Computed values

Sc2S3 (Fddd) | G₀W₀@r2SCAN, with spin-orbit coupling where it matters, averaged at 300 K, over all directions | average hole effective mass (G0W0): 0.89 mₑ